{"formula": "AgMg5Ba6", "sg": "Cmmm", "xc": "r2SCAN meta-GGA", "unit cell volume (Z = 2) [Å³]": 971.9}
{"formula": "NiRu", "sg": "Pm-3m", "xc": "DFT-LDA", "unit cell volume [Å³]": 23.29, "number of formula units Z": 1}
{"formula": "CsI3", "sg": "Pnma", "xc": "GGA-PBE", "cell volume V (16 atoms) [Å³]": 856.6}
{"formula": "Bi2HfSb", "sg": "Cmc21", "xc": "GGA-PBEsol", "unit cell volume [Å³]": 414.7, "number of formula units Z": 4}
{"formula": "Ta3ZrN6", "sg": "P21/m", "xc": "r2SCAN meta-GGA", "conventional cell volume (Z = 2) [Å³]": 219.2}
{"formula": "Co7Hf2", "sg": "C2/m", "xc": "HSE06 hybrid DFT", "remark": "doubtful: it relaxed to a cell whose proportions differ from the given one's by over 8%", "unit cell volume [Å³]": 250.3, "number of formula units Z": 2}
{"formula": "ordered In0.5Ga0.5Se0.5Te0.5", "sg": "Cm", "xc": "PET-OMat-S+D3(BJ) (machine-learned potential)", "unit cell volume (16 atoms) [Å³]": 485.5}
{"formula": "Cs2AsNO6", "sg": "Pmm2", "xc": "SevenNet-l3i5 (machine-learned potential)", "unit cell volume [Å³]": 208.1, "number of formula units Z": 1, "volume per atom [Å³]": 20.81}
{"formula": "GaP", "sg": "R-3m", "xc": "PBE+D4", "volume of the conventional unit cell (hexagonal axes, 12 atoms) [Å³]": 243.8}
{"formula": "MnCa2O3", "sg": "Immm", "xc": "r²SCAN+rVV10", "unit-cell volume [Å³]": 150.4, "number of formula units Z": 2}
{"formula": "KH", "sg": "Fm-3m", "xc": "r2SCAN meta-GGA", "unit cell volume [Å³]": 181.2, "number of formula units Z": 4, "volume per atom [Å³]": 22.65}
{"formula": "HfCrTaN3", "sg": "P3m1", "xc": "PET-OMat-S (machine-learned potential)", "cell volume V [Å³]": 61.90, "number of formula units Z": 1}